{"compound": "MnZrTaO6", "space_group": "P42nm, #102", "method": "r2SCAN+U", "occupation n_3d per Mn atom": 4.9, "occupied Mn 3d band center relative to the valence band maximum [eV]": -3.78, "occupation n_4d per Zr atom": 1.7, "occupied Zr 4d band center relative to the valence band maximum [eV]": -4.26, "occupation n_5d per Ta atom": 2.3, "occupied Ta 5d band center relative to the valence band maximum [eV]": -4.69}
{"compound": "MgRh4ZnAl2", "space_group": "P4/mmm, #123", "method": "r²SCAN", "occupation n_4d per Rh atom": 8.6, "band center ε_4d − EF of occupied Rh states [eV]": -2.39, "occupation n_3d per Zn atom": 9.9, "band center ε_3d − EF of occupied Zn states [eV]": -6.96, "occupation n_3p per Al atom": 2.3, "band center ε_3p − EF of occupied Al states [eV]": -3.58}